| Compound | Symmetry | Method | Remark | Result |
|---|---|---|---|---|
| Na2TaVS4 | P-6, No. 174 | HSE06 | doubtful: two programs disagree under PBEsol | 589 nm extinction coefficient 1.034 |
| TaW2B4 | Immm, No. 71 | r²SCAN | doubtful: two programs disagree under PBEsol | 589 nm extinction coefficient 4.594; 193 nm extinction coefficient 2.280 |